First-principles data

r2SCAN+rVV10 gives Rb2Te2 (P-62m) a volume of the conventional unit cell of 559.6 Å³ and a number of atoms in the cell of 12.

MACE-MPA-0 (machine-learned potential) gives InGa2P3 (R3) a unit cell volume (hexagonal axes) of 822.1 Å³ and a number of formula units Z of 6.

r2SCAN+rVV10 gives Rb3PaSe8 (I-42m) a conventional cell volume of 790.3 Å³ and a number of atoms in the cell of 24.

r²SCAN gives ScBC (P63/mmc) a unit cell volume of 53.58 Å³ and a number of formula units Z of 2.

GGA-PBEsol gives CuInAu2Sn2 (R3m) a cell volume (hexagonal axes) of 392.9 Å³, a number of atoms in the cell of 18 and a volume per atom of 21.83 Å³.

r²SCAN predicts that Ti3S (Cmcm) has a cell volume (Z = 4) of 241.8 Å³.

MACE-MPA-0 (machine-learned potential) predicts that TiO2-B has a cell volume (24 atoms) of 295.3 Å³ and a volume per atom of 12.31 Å³.

SevenNet-l3i5 (machine-learned potential) gives ordered Mo0.5W0.5O3 (P4mm) a cell volume of 116.4 Å³, a number of atoms in the cell of 8 and a volume per atom of 14.55 Å³.

r²SCAN gives TlMn3Se5 (C2/m) a volume of the conventional unit cell (36 atoms) of 825.5 Å³ and a volume per atom of 22.93 Å³.

GGA-PBE gives HfZrTiSiO8 (I-4m2) a cell volume V (Z = 2) of 282.6 Å³ and a volume per atom of 11.78 Å³.

r²SCAN gives Sc4P3Te (P63/mmc) a conventional cell volume (Z = 2) of 324.2 Å³ and a volume per atom of 20.26 Å³.

HSEsol predicts that Li2Ti3Pd2AuIn3 (P3m1) has a unit cell volume of 183.1 Å³ and a number of atoms in the cell of 11.